| Compound | Symmetry | Case | Theory | Remark | Result |
|---|---|---|---|---|---|
| Ag2BeSe4Si | I-4, #82 | n-type carriers | r2SCAN + spin-orbit coupling | - | Seebeck coefficient at 900 K and a carrier concentration of 1e+18 cm⁻³ -424 uV/K; Seebeck coefficient at 900 K and a carrier concentration of 1e+19 cm⁻³ -235 uV/K; Seebeck coefficient at 900 K and a carrier concentration of 1e+20 cm⁻³ -106 uV/K |
| GaGeSe | R-3m, #166 | hole transport | r2SCAN + spin-orbit coupling | The undoped crystal's own electrons and holes change the coefficient by 10 μV/K or more up to 10¹⁸ per cm³ at 900 K, and the second set's often at heavier doping and lower temperature too. Those values hang on the gap, and on giving electrons and holes the same relaxation time. r2SCAN usually makes a gap too narrow. HSE06 gives these bands a gap of 0.98 eV | Seebeck coefficient at 900 K and a carrier concentration of 1e+18 cm⁻³ 296 uV/K; Seebeck coefficient at 900 K and a carrier concentration of 1e+19 cm⁻³ 394 uV/K; Seebeck coefficient at 900 K and a carrier concentration of 1e+20 cm⁻³ 215 uV/K; Seebeck coefficient at 900 K and a carrier concentration of 1e+21 cm⁻³ 80 uV/K |
| Cu2Si2Th | I4/mmm, #139 | n-type carriers | r2SCAN + spin-orbit coupling | The undoped crystal's own electrons and holes change the coefficient by 10 μV/K or more up to 10²¹ per cm³ at 300 K, up to 10²¹ at 600 K and up to 10²¹ at 900 K, and the second set's often at heavier doping and lower temperature too. Those values, of which some even have their sign reversed, hang on the overlap, and on giving electrons and holes the same relaxation time. r2SCAN can close a real gap | Seebeck coefficient at 900 K and a carrier concentration of 1e+18 cm⁻³ -3 uV/K; Seebeck coefficient at 900 K and a carrier concentration of 1e+19 cm⁻³ -3 uV/K; Seebeck coefficient at 900 K and a carrier concentration of 1e+20 cm⁻³ -3 uV/K; Seebeck coefficient at 900 K and a carrier concentration of 1e+21 cm⁻³ -9 uV/K |
| BeMgTe2 | I-42d, #122 | hole transport | r2SCAN + spin-orbit coupling | - | Seebeck coefficient at 900 K and a carrier concentration of 1e+18 cm⁻³ 652 uV/K; Seebeck coefficient at 900 K and a carrier concentration of 1e+19 cm⁻³ 454 uV/K; Seebeck coefficient at 900 K and a carrier concentration of 1e+20 cm⁻³ 262 uV/K; Seebeck coefficient at 900 K and a carrier concentration of 1e+21 cm⁻³ 106 uV/K |
| As3Mg2PSi2 | C2, #5 | hole transport | r2SCAN + spin-orbit coupling | - | Seebeck coefficient at 900 K and a carrier concentration of 1e+18 cm⁻³ 708 uV/K; Seebeck coefficient at 900 K and a carrier concentration of 1e+19 cm⁻³ 511 uV/K; Seebeck coefficient at 900 K and a carrier concentration of 1e+20 cm⁻³ 323 uV/K; Seebeck coefficient at 900 K and a carrier concentration of 1e+21 cm⁻³ 159 uV/K |
| Li8SiO6 | P63cm | electrons | HSE06 + spin-orbit coupling | - | Seebeck coefficient at 900 K and a carrier concentration of 1e+18 cm⁻³ -581 uV/K; Seebeck coefficient at 900 K and a carrier concentration of 1e+19 cm⁻³ -384 uV/K; Seebeck coefficient at 900 K and a carrier concentration of 1e+20 cm⁻³ -196 uV/K; Seebeck coefficient at 900 K and a carrier concentration of 1e+21 cm⁻³ -57 uV/K |
| ErZnAsO | P4/nmm | electrons | r2SCAN + spin-orbit coupling | - | Seebeck coefficient at 900 K and a carrier concentration of 1e+18 cm⁻³ -778 uV/K; Seebeck coefficient at 900 K and a carrier concentration of 1e+19 cm⁻³ -584 uV/K; Seebeck coefficient at 900 K and a carrier concentration of 1e+20 cm⁻³ -387 uV/K; Seebeck coefficient at 900 K and a carrier concentration of 1e+21 cm⁻³ -201 uV/K |
| Bi6O8S | R-3, #148 | hole transport | r2SCAN + spin-orbit coupling | - | Seebeck coefficient at 900 K and a carrier concentration of 1e+18 cm⁻³ 793 uV/K; Seebeck coefficient at 900 K and a carrier concentration of 1e+19 cm⁻³ 595 uV/K; Seebeck coefficient at 900 K and a carrier concentration of 1e+20 cm⁻³ 396 uV/K; Seebeck coefficient at 900 K and a carrier concentration of 1e+21 cm⁻³ 197 uV/K |
| ordered In0.75Ga0.25P | P-43m, #215 | hole transport | HSE06 + spin-orbit coupling | - | Seebeck coefficient at 900 K and a carrier concentration of 1e+18 cm⁻³ 688 uV/K; Seebeck coefficient at 900 K and a carrier concentration of 1e+19 cm⁻³ 490 uV/K; Seebeck coefficient at 900 K and a carrier concentration of 1e+20 cm⁻³ 296 uV/K; Seebeck coefficient at 900 K and a carrier concentration of 1e+21 cm⁻³ 123 uV/K |
| Ag3AsO4 | C2/c, #15 | n-type carriers | HSE06 + spin-orbit coupling | - | Seebeck coefficient at 900 K and a carrier concentration of 1e+18 cm⁻³ -537 uV/K; Seebeck coefficient at 900 K and a carrier concentration of 1e+19 cm⁻³ -341 uV/K; Seebeck coefficient at 900 K and a carrier concentration of 1e+20 cm⁻³ -159 uV/K |
| Bi2Te3 | R3m, #160 | n-type carriers | HSE06 + spin-orbit coupling | - | Seebeck coefficient at 900 K and a carrier concentration of 1e+18 cm⁻³ -71 uV/K; Seebeck coefficient at 900 K and a carrier concentration of 1e+19 cm⁻³ -106 uV/K; Seebeck coefficient at 900 K and a carrier concentration of 1e+20 cm⁻³ -132 uV/K |
| AgAsS3Zn | Cc, #9 | hole transport | r2SCAN + spin-orbit coupling | - | Seebeck coefficient at 900 K and a carrier concentration of 1e+18 cm⁻³ 763 uV/K; Seebeck coefficient at 900 K and a carrier concentration of 1e+19 cm⁻³ 564 uV/K; Seebeck coefficient at 900 K and a carrier concentration of 1e+20 cm⁻³ 367 uV/K; Seebeck coefficient at 900 K and a carrier concentration of 1e+21 cm⁻³ 176 uV/K |
| Ba3MgPtO6 | R-3c | holes | r2SCAN + spin-orbit coupling | The holes are so heavy that they may hop rather than move in bands, which the calculation assumes | Seebeck coefficient at 900 K and a carrier concentration of 1e+18 cm⁻³ 796 uV/K; Seebeck coefficient at 900 K and a carrier concentration of 1e+19 cm⁻³ 598 uV/K; Seebeck coefficient at 900 K and a carrier concentration of 1e+20 cm⁻³ 399 uV/K; Seebeck coefficient at 900 K and a carrier concentration of 1e+21 cm⁻³ 198 uV/K |
| AsAuO6Te | P-31c, #163 | hole transport | r2SCAN + spin-orbit coupling | The undoped crystal's own electrons and holes change the coefficient by 10 μV/K or more up to 10²¹ per cm³ at 300 K, up to 10²¹ at 600 K and up to 10²¹ at 900 K, and the second set's often at heavier doping and lower temperature too. Those values, of which some even have their sign reversed, hang on the overlap, and on giving electrons and holes the same relaxation time. r2SCAN can close a real gap | Seebeck coefficient at 900 K and a carrier concentration of 1e+18 cm⁻³ -5 uV/K; Seebeck coefficient at 900 K and a carrier concentration of 1e+19 cm⁻³ -5 uV/K; Seebeck coefficient at 900 K and a carrier concentration of 1e+20 cm⁻³ 0 uV/K; Seebeck coefficient at 900 K and a carrier concentration of 1e+21 cm⁻³ 35 uV/K |
| Ag3S8TeY3 | R-3m, #166 | hole transport | r2SCAN + spin-orbit coupling | - | Seebeck coefficient at 900 K and a carrier concentration of 1e+18 cm⁻³ 735 uV/K; Seebeck coefficient at 900 K and a carrier concentration of 1e+19 cm⁻³ 537 uV/K; Seebeck coefficient at 900 K and a carrier concentration of 1e+20 cm⁻³ 342 uV/K; Seebeck coefficient at 900 K and a carrier concentration of 1e+21 cm⁻³ 170 uV/K |
| LuScO3 | P63/mmc | electrons | HSE06 + spin-orbit coupling | - | Seebeck coefficient at 900 K and a carrier concentration of 1e+18 cm⁻³ -724 uV/K; Seebeck coefficient at 900 K and a carrier concentration of 1e+19 cm⁻³ -525 uV/K; Seebeck coefficient at 900 K and a carrier concentration of 1e+20 cm⁻³ -327 uV/K; Seebeck coefficient at 900 K and a carrier concentration of 1e+21 cm⁻³ -132 uV/K |